DFT results

Compound, Symmetry, System, Method, Remark, Result
4H-CSi, "P6_3mc, No. 186", (P_C–C_i) defect complex, r²SCAN, -, double donor level (2+/+) above Ev 0.86 eV
(101) Ge5Nb19 surface, "Pmmm, No. 47", -, r²SCAN, -, surface formation energy 2.18 J/m²
Cu2F2O, "Fddd, No. 70", -, r2SCAN shifted to the HSE06 gap, -, energy at which direct absorption first reaches 1 per micrometre 4.24 eV; calculated absorption onset relative to the band gap 0.12 eV; energy at which direct absorption first reaches 10 per micrometre 4.38 eV; direct absorption coefficient at 589 nm 0.00 per μm; maximum theoretical PV efficiency for a 0.5-micrometer-thick absorber (direct absorption only) 0.0 %
NiO4Zn2, "Imma, No. 74", -, HSE, -, calculated minimum direct band gap 0.96 eV
Ba3O6PtZn, "R-3c, No. 167", F_O, HSE, -, donor level (+/0) above Ev 2.06 eV; donor level (+/0) below Ec 2.25 eV; acceptor level (0/-) above Ev 2.39 eV; acceptor level (0/-) below Ec 1.93 eV
P6_3/mmc Zr(0001)/F-43m CuCl(110) interface, -, -, r2SCAN+rVV10, -, shortest interatomic distance across the interface 2.60 Å; interface dipole potential -0.41 eV
As4In7Sb3, "R3m, No. 160", -, PET-OMat-S+D3(BJ) (machine-learned potential), -, elastic stiffness c44 16.47 GPa; Voigt-Reuss-Hill Poisson ratio ν_VRH 0.319; empirical Vickers hardness estimate 2.917 GPa; polycrystalline longitudinal elastic wave velocity vl 3.617 km/s; aggregate shear-wave velocity VS 1.863 km/s; ΘD (elastic) 197.1 K
Sr2SmSbO6, P21/c, "O vacancy, site 4e at 0.18 0.03 0.27", HSE, further charges may be stable; 4f levels left out, transition level (2+/0) above Ev 2.86 eV; transition level (2+/0) below Ec 2.77 eV
FrGdSe3Zn, "Cmcm, No. 63", -, r2SCAN+rVV10, -, avg. Bader charge (Fr) 0.82 e; avg. Bader charge (Gd) 1.86 e; avg. Bader charge (Zn) 0.73 e; avg. Bader charge (Se) -1.14 e
GaRhTh, "P-62m, No. 189", -, r²SCAN, -, avg. Bader charge (Th) 1.60 e; avg. Bader charge (Rh) -1.42 e; avg. Bader charge (Ga) -0.18 e
BPd3Sc, "Pm-3m, No. 221", -, HISS, -, incompressibility 168 GPa
Ta4MoSe10, Cm, -, r2SCAN+rVV10, -, "bulk modulus divided by modulus of rigidity 1.58; longitudinal wave speed cL 3.31 km/s; shear wave velocity 1.94 km/s; vm 2.15 km/s; Debye temperature TD 228 K; κph,min 0.51 W/(m·K)"
LaEuPo2, P4/mmm, -, r²SCAN, -, elastic stiffness c12 46.70 GPa; elastic stiffness c13 8.55 GPa; elastic stiffness c33 109.5 GPa; elastic stiffness c44 13.05 GPa; largest local magnetic moment (spin contribution) 6.967 μB; Voigt-Reuss-Hill Poisson ratio ν_VRH 0.269
Cs2KPaS4, "P2/m, No. 10", -, HSE, -, calculated E_gap 2.73 eV
MnNiRh4Ga2, P4/mmm, -, r²SCAN, -, free-carrier plasma frequency 3.96 eV; root-mean-square Fermi velocity 5.38 ×10⁵ m/s; figure of merit ρ0λ 23.0 ×10⁻¹⁶ Ω m²; smallest intraband plasma frequency 3.87 eV; maximum plasma frequency 4.01 eV; resistivity scaling figure of merit ρλ for the best axis 21.7 ×10⁻¹⁶ Ω m²
Co4B3, Pnma, -, r²SCAN, -, volume per atom 8.1 Å³/atom